| Crystal | Space group | Theory | Result |
|---|---|---|---|
| KHS₂O₇ | P2₁/c | DFT-r2SCAN | B0 17 GPa |
| C13H9BrN4 | Cc | r²SCAN+rVV10 | ⟨V_Bader⟩(C) 10.5 Å³; ⟨V_Bader⟩(H) 6.7 Å³; ⟨V_Bader⟩(N) 13.2 Å³; ⟨V_Bader⟩(Br) 35.9 Å³ |